First-principles data

r2SCAN+rVV10 with HSE06 band edges predicts that the cubic SrTiO3 (110)/cubic GaP (110) interface has a valence band step from GaP to SrTiO3 of -3.07 eV and a conduction band step from GaP to SrTiO3 of -1.94 eV. r2SCAN+rVV10 with HSE06 band edges gives the cubic CdTe (111)B/trigonal Mg4Ta2O9 (0001) interface a valence band step from Mg4Ta2O9 to CdTe of 2.07 eV and a conduction band step from Mg4Ta2O9 to CdTe of -2.53 eV. r2SCAN+rVV10 with HSE06 band edges predicts that the cubic Cu3TaSe4 (110)/tetragonal InGaAs2 (112) [zincblende (110)] interface has a valence band step from InGaAs2 to Cu3TaSe4 of -0.34 eV and a conduction band step from InGaAs2 to Cu3TaSe4 of 1.50 eV. r2SCAN+rVV10 with HSE06 band edges gives R-3m RbNdS2(0001) on P-3m1 MgI2(0001) (remark: 4f levels left out) a valence band step from MgI2 to RbNdS2 of 3.75 eV and a conduction band step from MgI2 to RbNdS2 of 2.69 eV. r2SCAN+rVV10 with HSE06 band edges predicts that the monoclinic As2S3 (010)/tetragonal Cu2ZnSiTe4 (110) interface has a valence band step from Cu2ZnSiTe4 to As2S3 of -1.63 eV and a conduction band step from Cu2ZnSiTe4 to As2S3 of 0.20 eV. r2SCAN+rVV10 with HSE06 band edges predicts that the orthorhombic Sc2S3 (001)/zinc-blende ZnTe (110) interface has a valence band step from ZnTe to Sc2S3 of -0.60 eV and a conduction band step from ZnTe to Sc2S3 of -0.70 eV. r2SCAN+rVV10 with HSE06 band edges gives the cubic SrF2 (111)/cubic ZrO2 (110) interface, coincidence cell 2 a valence band step from ZrO2 to SrF2 of -3.10 eV and a conduction band step from ZrO2 to SrF2 of 0.977 eV. r2SCAN+rVV10 with HSE06 band edges predicts that the InSe (0001) (P-6m2)/cubic CdS (111)A interface has a valence band step from CdS to InSe of -0.19 eV and a conduction band step from CdS to InSe of -1.20 eV. r2SCAN+rVV10 with HSE06 band edges gives the rhombohedral CuAlO2 (01-12)/orthorhombic GeSe (100) interface a valence band step from GeSe to CuAlO2 of -0.79 eV and a conduction band step from GeSe to CuAlO2 of 1.38 eV. r2SCAN+rVV10 with HSE06 band edges predicts that the cubic Si (110)/zinc-blende BeTe (110) interface has a valence band step from BeTe to Si of 0.249 eV and a conduction band step from BeTe to Si of -1.02 eV. HSE06 gives the tetragonal AgAlS2 (110)/tetragonal AgGaS2 (110) interface, coincidence cell 2 (remark: not checked against measurements) a valence band step from AgGaS2 to AgAlS2 of -0.27 eV and a conduction band step from AgGaS2 to AgAlS2 of 0.64 eV. r2SCAN+rVV10 with HSE06 band edges gives the orthorhombic Ca2Ge (100)/orthorhombic TlAgTe (001) interface, coincidence cell 2 a valence band step from TlAgTe to Ca2Ge of 0.886 eV and a conduction band step from TlAgTe to Ca2Ge of 0.702 eV. r2SCAN+rVV10 with HSE06 band edges predicts that the hexagonal MoS2 (0001)/cubic CsBr (110) interface has a valence band step from CsBr to MoS2 of 0.69 eV and a conduction band step from CsBr to MoS2 of -3.43 eV. r2SCAN+rVV10 with HSE06 band edges predicts that the monoclinic InTaO4 (110)/cubic LaAlO3 (110) interface has a valence band step from LaAlO3 to InTaO4 of -0.743 eV and a conduction band step from LaAlO3 to InTaO4 of -0.253 eV. r2SCAN+rVV10 with HSE06 band edges gives the monoclinic As2Te3 (201)/tetragonal Cu2HgSiTe4 (001) interface a valence band step from Cu2HgSiTe4 to As2Te3 of -0.45 eV and a conduction band step from Cu2HgSiTe4 to As2Te3 of -0.48 eV. r2SCAN+rVV10 predicts that the tetragonal CuGaTe2 (103)/chalcopyrite CuAlTe2 (103) interface, coincidence cell 2 (remark: not checked against measurements) has a valence band step from CuAlTe2 to CuGaTe2 of 0.21 eV and a conduction band step from CuAlTe2 to CuGaTe2 of -0.74 eV. r2SCAN+rVV10 with dielectric-dependent hybrid r2SCAN band edges gives the cubic InAs (100)/cubic CdSe (100) interface, coincidence cell 3 a valence band step from CdSe to InAs of 0.74 eV. r2SCAN+rVV10 with HSE06 band edges predicts that R-3m Ba3Nb2O8(01-15) on C2/m Ga2O3(100) has a valence band step from Ga2O3 to Ba3Nb2O8 of -0.0642 eV and a conduction band step from Ga2O3 to Ba3Nb2O8 of 1.96 eV. r2SCAN+rVV10 with HSE06 band edges gives the fluorite-type HgF2 (110)/double perovskite Ca3WO6 (010) interface a valence band step from Ca3WO6 to HgF2 of -1.32 eV and a conduction band step from Ca3WO6 to HgF2 of -3.46 eV. r2SCAN+rVV10 with HSE06 band edges gives the NaCl-type HoN (100)/trirutile MgSb2O6 (100) interface (remark: 4f levels left out) a valence band step from MgSb2O6 to HoN of 2.32 eV and a conduction band step from MgSb2O6 to HoN of -0.12 eV. r2SCAN+rVV10 with HSE06 band edges gives the cubic ZnSe (110)/tetragonal SnO (001) interface a valence band step from SnO to ZnSe of -0.979 eV and a conduction band step from SnO to ZnSe of 1.12 eV. r2SCAN+rVV10 with HSE06 band edges gives the cubic GaN (111)A/hexagonal AlN (0001)B interface a valence band step from AlN to GaN of 1.22 eV and a conduction band step from AlN to GaN of -1.42 eV. In experiments on the interface of AlN with GaN (wurtzite), the valence band offset is 0.6 eV (GaN's edge is the higher, nanostructure, nonpolar, nanorod heterostructure, photoelectron spectroscopy). In experiments on the interface of GaN with AlN, the conduction band offset is 2.05 eV (in size, along [0001]). r2SCAN+rVV10 with HSE06 band edges predicts that the trigonal Ge2Sb2Te5 (0001)/rhombohedral Ga2O3 (0001) interface has a valence band step from Ga2O3 to Ge2Sb2Te5 of 2.20 eV and a conduction band step from Ga2O3 to Ge2Sb2Te5 of -2.10 eV. r2SCAN+rVV10 with HSE06 band edges predicts that the orthorhombic TiP2S6 (100)/perovskite CaSnO3 (010) interface has a valence band step from CaSnO3 to TiP2S6 of 0.31 eV and a conduction band step from CaSnO3 to TiP2S6 of -1.57 eV. r2SCAN+rVV10 with HSE06 band edges predicts that the cubic CdSe (110)/cubic CdS (110) interface has a valence band step from CdS to CdSe of 0.611 eV. r2SCAN+rVV10 with HSE06 band edges gives the cubic CdTe (110)/scheelite-type HfGeO4 (112) interface, coincidence cell 4 a valence band step from HfGeO4 to CdTe of 2.74 eV and a conduction band step from HfGeO4 to CdTe of -2.21 eV. r2SCAN+rVV10 with HSE06 band edges predicts that Pnma GdAlO3(100) on R-3 ZnTiO3(10-14) (remark: 4f levels left out) has a valence band step from ZnTiO3 to GdAlO3 of 0.38 eV and a conduction band step from ZnTiO3 to GdAlO3 of 2.45 eV. r2SCAN+rVV10 with HSE06 band edges predicts that the orthorhombic Na2S5 (110)/spinel ZnRh2O4 (110) interface has a valence band step from ZnRh2O4 to Na2S5 of 0.15 eV and a conduction band step from ZnRh2O4 to Na2S5 of 0.00 eV. r2SCAN+rVV10 with HSE06 band edges gives R-3m SrZrN2(10-14) on I41/a CaWO4(112) a valence band step from CaWO4 to SrZrN2 of 3.87 eV and a conduction band step from CaWO4 to SrZrN2 of -0.56 eV. r2SCAN+rVV10 with HSE06 band edges predicts that the cubic ErNiSb (100)/PbFCl-type CaHBr (001) interface (remark: 4f levels left out) has a valence band step from CaHBr to ErNiSb of 4.21 eV and a conduction band step from CaHBr to ErNiSb of -0.54 eV. r2SCAN+rVV10 with HSE06 band edges predicts that P63/mmc MoTe2(0001) on F-43m CdSe(110) has a valence band step from CdSe to MoTe2 of 0.87 eV and a conduction band step from CdSe to MoTe2 of 0.69 eV. r2SCAN+rVV10 with HSE06 band edges predicts that the rhombohedral Ga7Te10 (01-12)/trigonal SiO2 (01-11) interface has a valence band step from SiO2 to Ga7Te10 of 4.86 eV and a conduction band step from SiO2 to Ga7Te10 of -1.52 eV.